crystal & space group & method & result \\
\hline
Fe5B2 (iron boride) & Cmmm & r2SCAN & cell volume (14 atoms) 135.8 Å³ \\
La3Ni2B2N3 & I4/mmm & PBEsol & cell volume 273.8 Å³; number of formula units Z 2 \\